Task: estimate the r2SCAN+rVV10 result for AgAl3As2Te2 in P-4m2.
Answer: holes' distance to the next band at their edge 1.43 eV, holes' least distance to the next band, among the states near their edge 0.00 eV and distance from the holes' edge to the other spin's 0.00 eV